Task: estimate the r²SCAN with HSE06 band edges result for a substitutional N impurity at the O site in huanzalaite (MgWO4) (on the 4g position, fractional coordinates 0.28, 0.39, 0.06) (remark: further charges may be stable).
Answer: no-phonon line energy for electron trapping by the defect in charge state 0 2.63 eV, Franck–Condon relaxation energy on electron trapping by the 0 charge state 1.22 eV, average phonon energy ⟨ħω⟩ for electron trapping at a defect of charge 0 64 meV, lower bound on the electron–phonon coupling strength (Huang–Rhys S) for electron capture at defect charge 0 19.1, classical barrier for nonradiative electron capture in the 0 charge state 0.41 eV and emission maximum assuming radiative electron capture by a center of charge 0 1.41 eV

Task: estimate the r²SCAN with HSE06 band edges result for a vacant Ca site in ilmenite-type CaSnO3.
Answer: no-phonon line energy for electron trapping by the defect in charge state -1 2.93 eV, Franck–Condon relaxation energy on electron trapping by the -1 charge state 1.15 eV, average phonon energy ⟨ħω⟩ for electron trapping at a defect of charge -1 52 meV, lower bound on the electron–phonon coupling strength (Huang–Rhys S) for electron capture at defect charge -1 21.9, classical barrier for nonradiative electron capture in the -1 charge state 0.69 eV and emission maximum assuming radiative electron capture by a center of charge -1 1.78 eV

Task: estimate the r²SCAN with HSE06 band edges result for a vacant Ge site in half-Heusler LiAlGe (remark: further charges may be stable).
Answer: no-phonon line energy for hole trapping by the defect in charge state 0 0.22 eV, reorganisation energy λ for hole capture by a centre of charge 0 0.12 eV, average phonon energy for hole capture in charge state 0 35 meV, lower bound to the Huang-Rhys S factor for hole capture at a centre in charge state 0 3.4 and classical barrier for nonradiative hole capture in charge state 0 0.02 eV

Task: estimate the r²SCAN with HSE06 band edges result for a N-on-S antisite defect in Sr(SCN)2 (C2/c, No. 15).
Answer: no-phonon line energy for electron trapping by the defect in charge state 0 3.31 eV, Franck–Condon relaxation energy on electron trapping by the 0 charge state 1.05 eV, average phonon energy ⟨ħω⟩ for electron trapping at a defect of charge 0 32 meV, classical barrier for nonradiative electron capture in the 0 charge state 1.22 eV, emission maximum assuming radiative electron capture by a center of charge 0 2.26 eV and emission linewidth at room temperature for electron capture by the 0 charge state 0.58 eV

Q: What does r²SCAN with HSE06 band edges give for a vacant O site in SrBiO2Br (Cmcm, No. 63) (remark: further charges may be stable)?
A: The no-phonon line energy for electron trapping by the defect in charge state +2 is 2.18 eV, the Franck–Condon relaxation energy on electron trapping by the +2 charge state is 1.14 eV, the average phonon energy ⟨ħω⟩ for electron trapping at a defect of charge +2 is 28 meV, the lower bound on the electron–phonon coupling strength (Huang–Rhys S) for electron capture at defect charge +2 is 41.2, the classical barrier for nonradiative electron capture in the +2 charge state is 0.24 eV and the emission maximum assuming radiative electron capture by a center of charge +2 is 1.04 eV.

Task: estimate the r²SCAN with HSE06 band edges result for a vacant Sr site in Sr4CaO5 (I4/m, No. 87).
Answer: no-phonon line energy for electron trapping by the defect in charge state -1 3.59 eV, Franck–Condon relaxation energy on electron trapping by the -1 charge state 0.90 eV, average phonon energy ⟨ħω⟩ for electron trapping at a defect of charge -1 41 meV, lower bound on the electron–phonon coupling strength (Huang–Rhys S) for electron capture at defect charge -1 22.2, classical barrier for nonradiative electron capture in the -1 charge state 2.00 eV and emission maximum assuming radiative electron capture by a center of charge -1 2.69 eV

Q: What does r²SCAN with HSE06 band edges give for N on O's site in Cd3(AsO4)2 (P21/c) (site 4e at 0.08 0.57 0.67) (remark: further charges may be stable)?
A: The no-phonon line energy for hole trapping by the defect in charge state -1 is 2.09 eV.

Q: What does r²SCAN with HSE06 band edges give for a substitutional W impurity at the Ta site in Zn2TaN3 (Cmc2_1, No. 36)?
A: The no-phonon line energy for hole trapping by the defect in charge state 0 is 2.71 eV, the reorganisation energy λ for hole capture by a centre of charge 0 is 0.55 eV, the average phonon energy for hole capture in charge state 0 is 76 meV, the lower bound to the Huang-Rhys S factor for hole capture at a centre in charge state 0 is 7.3, the classical barrier for nonradiative hole capture in charge state 0 is 2.10 eV and the Eem (radiative h⁺ capture, initial charge 0) is 2.16 eV.

Q: What does r²SCAN+rVV10 with HSE06 band edges give for a S-on-Hg antisite defect in HgCdS2 (Pmn2_1, No. 31) (remark: further charges may be stable)?
A: The no-phonon line energy for electron trapping by the defect in charge state +1 is 0.66 eV, the Franck–Condon relaxation energy on electron trapping by the +1 charge state is 0.49 eV, the average phonon energy ⟨ħω⟩ for electron trapping at a defect of charge +1 is 18 meV and the classical barrier for nonradiative electron capture in the +1 charge state is 0.02 eV.

Q: What does r²SCAN+rVV10 with HSE06 band edges give for a substitutional Tm impurity at the W site in 2H-WS2 (remark: further charges may be stable)?
A: The no-phonon line energy for electron trapping by the defect in charge state 0 is 1.44 eV, the Franck–Condon relaxation energy on electron trapping by the 0 charge state is 0.01 eV, the emission maximum assuming radiative electron capture by a center of charge 0 is 1.43 eV and the emission linewidth at room temperature for electron capture by the 0 charge state is 0.07 eV.

Q: What does r²SCAN with HSE06 band edges give for a substitutional C impurity at the N site in Sr5Ti2N6 (C2/c, No. 15) (8f site, fractional coordinates 0.21, 0.1, 0.43)?
A: The no-phonon line energy for electron trapping by the defect in charge state 0 is 1.33 eV, the Franck–Condon relaxation energy on electron trapping by the 0 charge state is 0.54 eV, the average phonon energy ⟨ħω⟩ for electron trapping at a defect of charge 0 is 59 meV, the lower bound on the electron–phonon coupling strength (Huang–Rhys S) for electron capture at defect charge 0 is 9.0, the classical barrier for nonradiative electron capture in the 0 charge state is 0.29 eV and the emission maximum assuming radiative electron capture by a center of charge 0 is 0.79 eV.

Task: estimate the r²SCAN with HSE06 band edges result for a substitutional Fe impurity at the Li site in Li2W2O7 (P-1, No. 2) (crystallographic site 2i, (x, y, z) = (0.14, 0.5, 0.77)) (remark: further charges may be stable).
Answer: no-phonon line energy for electron trapping by the defect in charge state +2 2.56 eV, Franck–Condon relaxation energy on electron trapping by the +2 charge state 0.76 eV, average phonon energy ⟨ħω⟩ for electron trapping at a defect of charge +2 73 meV, classical barrier for nonradiative electron capture in the +2 charge state 1.06 eV, emission maximum assuming radiative electron capture by a center of charge +2 1.80 eV and emission linewidth at room temperature for electron capture by the +2 charge state 0.59 eV

Q: What does r²SCAN with HSE06 band edges give for N vacancy in Mg3BN3 (P63/mmc) (site 2c at 1/3 2/3 0.25) (remark: further charges may be stable)?
A: The no-phonon line energy for electron trapping by the defect in charge state +2 is 2.18 eV, the Franck–Condon relaxation energy on electron trapping by the +2 charge state is 0.79 eV, the average phonon energy ⟨ħω⟩ for electron trapping at a defect of charge +2 is 60 meV, the lower bound on the electron–phonon coupling strength (Huang–Rhys S) for electron capture at defect charge +2 is 13.2, the classical barrier for nonradiative electron capture in the +2 charge state is 0.61 eV and the emission maximum assuming radiative electron capture by a center of charge +2 is 1.39 eV.

Q: What does r²SCAN with HSE06 band edges give for a substitutional Br impurity at the S site in Ca2P2S6 (P2_1/c, No. 14) (4e Wyckoff site, (x, y, z) = (0.38, 0.01, 0.76))?
A: The no-phonon line energy for hole trapping by the defect in charge state 0 is 2.22 eV, the reorganisation energy λ for hole capture by a centre of charge 0 is 0.95 eV, the average phonon energy for hole capture in charge state 0 is 23 meV, the lower bound to the Huang-Rhys S factor for hole capture at a centre in charge state 0 is 41.4, the classical barrier for nonradiative hole capture in charge state 0 is 0.42 eV and the Eem (radiative h⁺ capture, initial charge 0) is 1.27 eV.

Q: What does r²SCAN with HSE06 band edges give for a substitutional Ta impurity at the W site in Cu2WO4 (P-1, No. 2) (crystallographic site 2i, (x, y, z) = (0.49, 0.07, 0.82)) (remark: further charges may be stable)?
A: The no-phonon line energy for electron trapping by the defect in charge state 0 is 1.79 eV, the Franck–Condon relaxation energy on electron trapping by the 0 charge state is 0.21 eV, the average phonon energy ⟨ħω⟩ for electron trapping at a defect of charge 0 is 62 meV, the lower bound on the electron–phonon coupling strength (Huang–Rhys S) for electron capture at defect charge 0 is 3.3, the classical barrier for nonradiative electron capture in the 0 charge state is 3.07 eV and the emission maximum assuming radiative electron capture by a center of charge 0 is 1.59 eV.

Task: estimate the r²SCAN with HSE06 band edges result for interstitial Mg in MgSb2O4 (P42/mbc) (remark: further charges may be stable).
Answer: no-phonon line energy for hole trapping by the defect in charge state +1 1.95 eV, reorganisation energy λ for hole capture by a centre of charge +1 0.73 eV, average phonon energy for hole capture in charge state +1 42 meV, lower bound to the Huang-Rhys S factor for hole capture at a centre in charge state +1 17.4, classical barrier for nonradiative hole capture in charge state +1 0.51 eV and Eem (radiative h⁺ capture, initial charge +1) 1.22 eV

Task: estimate the r²SCAN with HSE06 band edges result for a substitutional N impurity at the Se site in Mg5Se4S (Immm, No. 71) (on the 4j site with fractional coordinates 0.5, 0, 0.3) (remark: further charges may be stable).
Answer: no-phonon line energy for electron trapping by the defect in charge state 0 2.52 eV, Franck–Condon relaxation energy on electron trapping by the 0 charge state 1.05 eV, average phonon energy ⟨ħω⟩ for electron trapping at a defect of charge 0 29 meV, lower bound on the electron–phonon coupling strength (Huang–Rhys S) for electron capture at defect charge 0 36.4, classical barrier for nonradiative electron capture in the 0 charge state 0.51 eV and emission maximum assuming radiative electron capture by a center of charge 0 1.47 eV

Task: estimate the r²SCAN+rVV10 with HSE06 band edges result for a Se-on-As antisite defect in InAsSe3 (C2/m, No. 12) (remark: further charges may be stable).
Answer: no-phonon line energy for electron trapping by the defect in charge state 0 0.34 eV, Franck–Condon relaxation energy on electron trapping by the 0 charge state 0.26 eV, average phonon energy ⟨ħω⟩ for electron trapping at a defect of charge 0 15 meV, lower bound on the electron–phonon coupling strength (Huang–Rhys S) for electron capture at defect charge 0 17.1 and classical barrier for nonradiative electron capture in the 0 charge state 0.01 eV

Task: estimate the r²SCAN with HSE06 band edges result for Cu in an interstitial position in Y2(CN2)3 (C2/m, No. 12).
Answer: no-phonon line energy for hole trapping by the defect in charge state 0 2.65 eV, reorganisation energy λ for hole capture by a centre of charge 0 0.50 eV, average phonon energy for hole capture in charge state 0 67 meV and Eem (radiative h⁺ capture, initial charge 0) 2.15 eV

Q: What does r²SCAN+rVV10 with HSE06 band edges give for C vacancy in C14H6K2O18Tb2 (P-1) (site 2i at 0.47 0.66 0.96) (remark: further charges may be stable)?
A: The no-phonon line energy for electron trapping by the defect in charge state +1 is 3.54 eV, the Franck–Condon relaxation energy on electron trapping by the +1 charge state is 0.77 eV, the average phonon energy ⟨ħω⟩ for electron trapping at a defect of charge +1 is 116 meV, the classical barrier for nonradiative electron capture in the +1 charge state is 2.50 eV, the emission maximum assuming radiative electron capture by a center of charge +1 is 2.77 eV and the emission linewidth at room temperature for electron capture by the +1 charge state is 0.71 eV.

Task: estimate the r²SCAN with HSE06 band edges result for the O self-interstitial in Na3Cd2AsO6 (C2/m, No. 12).
Answer: no-phonon line energy for electron trapping by the defect in charge state +1 1.96 eV, Franck–Condon relaxation energy on electron trapping by the +1 charge state 1.03 eV, emission maximum assuming radiative electron capture by a center of charge +1 0.93 eV and emission linewidth at room temperature for electron capture by the +1 charge state 0.73 eV

Task: estimate the r²SCAN with HSE06 band edges result for Ca vacancy in CaAl4S7 (Pmn21) (remark: further charges may be stable).
Answer: no-phonon line energy for electron trapping by the defect in charge state -1 2.85 eV, Franck–Condon relaxation energy on electron trapping by the -1 charge state 0.40 eV, average phonon energy ⟨ħω⟩ for electron trapping at a defect of charge -1 48 meV, lower bound on the electron–phonon coupling strength (Huang–Rhys S) for electron capture at defect charge -1 8.2, classical barrier for nonradiative electron capture in the -1 charge state 3.78 eV and emission maximum assuming radiative electron capture by a center of charge -1 2.45 eV

Task: estimate the r²SCAN with HSE06 band edges result for a substitutional S impurity at the N site in Li2CN2 (I4/mmm, No. 139).
Answer: no-phonon line energy for hole trapping by the defect in charge state 0 2.80 eV, reorganisation energy λ for hole capture by a centre of charge 0 2.03 eV, average phonon energy for hole capture in charge state 0 73 meV, lower bound to the Huang-Rhys S factor for hole capture at a centre in charge state 0 27.8 and classical barrier for nonradiative hole capture in charge state 0 0.07 eV

Task: estimate the r²SCAN+rVV10 with HSE06 band edges result for a substitutional Sb impurity at the Se site in BaSe3 (P-42_1m, No. 113) (crystallographic site 2c, frac. coords. [0, 0.5, 0.17]).
Answer: no-phonon line energy for electron trapping by the defect in charge state 0 1.02 eV, Franck–Condon relaxation energy on electron trapping by the 0 charge state 0.41 eV, average phonon energy ⟨ħω⟩ for electron trapping at a defect of charge 0 14 meV, lower bound on the electron–phonon coupling strength (Huang–Rhys S) for electron capture at defect charge 0 28.8, classical barrier for nonradiative electron capture in the 0 charge state 0.23 eV and emission maximum assuming radiative electron capture by a center of charge 0 0.61 eV

Task: estimate the r²SCAN+rVV10 with HSE06 band edges result for a substitutional S impurity at the P site in CuP10 (P-1, No. 2) (crystallographic site 2i, (x, y, z) = (0.25, 0.91, 0.55)).
Answer: no-phonon line energy for hole trapping by the defect in charge state 0 1.20 eV, reorganisation energy λ for hole capture by a centre of charge 0 0.55 eV, average phonon energy for hole capture in charge state 0 23 meV, lower bound to the Huang-Rhys S factor for hole capture at a centre in charge state 0 24.0, classical barrier for nonradiative hole capture in charge state 0 0.19 eV and Eem (radiative h⁺ capture, initial charge 0) 0.65 eV

Task: estimate the r²SCAN with HSE06 band edges result for a substitutional Ce impurity at the Zn site in ilmenite-type ZnTiO3.
Answer: no-phonon line energy for hole trapping by the defect in charge state +1 2.93 eV, reorganisation energy λ for hole capture by a centre of charge +1 0.67 eV, average phonon energy for hole capture in charge state +1 74 meV, lower bound to the Huang-Rhys S factor for hole capture at a centre in charge state +1 9.0, classical barrier for nonradiative hole capture in charge state +1 1.91 eV and Eem (radiative h⁺ capture, initial charge +1) 2.26 eV

Task: estimate the r²SCAN with HSE06 band edges result for La on Sr's site in Sr2Hf3O8 (C2/m) (remark: further charges may be stable).
Answer: no-phonon line energy for hole trapping by the defect in charge state 0 5.29 eV, reorganisation energy λ for hole capture by a centre of charge 0 0.95 eV, average phonon energy for hole capture in charge state 0 62 meV, lower bound to the Huang-Rhys S factor for hole capture at a centre in charge state 0 15.4, classical barrier for nonradiative hole capture in charge state 0 4.94 eV and Eem (radiative h⁺ capture, initial charge 0) 4.34 eV

Q: What does r²SCAN with HSE06 band edges give for the P self-interstitial in BeSnP2 (I-42d, No. 122)?
A: The no-phonon line energy for hole trapping by the defect in charge state -1 is 0.99 eV, the reorganisation energy λ for hole capture by a centre of charge -1 is 0.23 eV, the average phonon energy for hole capture in charge state -1 is 36 meV, the lower bound to the Huang-Rhys S factor for hole capture at a centre in charge state -1 is 6.5, the classical barrier for nonradiative hole capture in charge state -1 is 0.63 eV and the Eem (radiative h⁺ capture, initial charge -1) is 0.76 eV.

Task: estimate the r²SCAN with HSE06 band edges result for a vacant O site in pseudowollastonite-type BaGeO3 (8f site, fractional coordinates 0.22, 0.41, 0.39) (remark: further charges may be stable).
Answer: no-phonon line energy for electron trapping by the defect in charge state +1 3.39 eV, Franck–Condon relaxation energy on electron trapping by the +1 charge state 1.26 eV, average phonon energy ⟨ħω⟩ for electron trapping at a defect of charge +1 58 meV, lower bound on the electron–phonon coupling strength (Huang–Rhys S) for electron capture at defect charge +1 22.0, classical barrier for nonradiative electron capture in the +1 charge state 0.89 eV and emission maximum assuming radiative electron capture by a center of charge +1 2.12 eV

Q: What does DFT-HSE06 give for a substitutional Mg impurity at the Ga site in ScGa7N8 (Cm, No. 8) (Wyckoff position 4b at (0.25, 0.25, 0.5)) (remark: further charges may be stable)?
A: The no-phonon line energy for electron trapping by the defect in charge state 0 is 2.95 eV, the Franck–Condon relaxation energy on electron trapping by the 0 charge state is 0.52 eV, the average phonon energy ⟨ħω⟩ for electron trapping at a defect of charge 0 is 62 meV, the lower bound on the electron–phonon coupling strength (Huang–Rhys S) for electron capture at defect charge 0 is 8.3, the classical barrier for nonradiative electron capture in the 0 charge state is 2.86 eV and the emission maximum assuming radiative electron capture by a center of charge 0 is 2.43 eV.

Task: estimate the r²SCAN+rVV10 with HSE06 band edges result for Al on Sn's site in Ba3SnTeS4 (Cmcm) (remark: further charges may be stable).
Answer: no-phonon line energy for electron trapping by the defect in charge state 0 2.24 eV, Franck–Condon relaxation energy on electron trapping by the 0 charge state 0.52 eV, average phonon energy ⟨ħω⟩ for electron trapping at a defect of charge 0 16 meV, lower bound on the electron–phonon coupling strength (Huang–Rhys S) for electron capture at defect charge 0 31.9, classical barrier for nonradiative electron capture in the 0 charge state 1.44 eV and emission maximum assuming radiative electron capture by a center of charge 0 1.72 eV

Task: estimate the r²SCAN with HSE06 band edges result for Zn vacancy in Zn4P6ON12 (I-43m).
Answer: no-phonon line energy for electron trapping by the defect in charge state -1 3.12 eV, Franck–Condon relaxation energy on electron trapping by the -1 charge state 0.80 eV, average phonon energy ⟨ħω⟩ for electron trapping at a defect of charge -1 98 meV, lower bound on the electron–phonon coupling strength (Huang–Rhys S) for electron capture at defect charge -1 8.2, classical barrier for nonradiative electron capture in the -1 charge state 1.67 eV and emission maximum assuming radiative electron capture by a center of charge -1 2.31 eV